Computed values

Within r2SCAN+rVV10, As1 Ba2 P1 Si1 in Pmmn, orthorhombic is found to have a unit cell volume of 296.1 Å³ and a number of atoms in the cell of 10.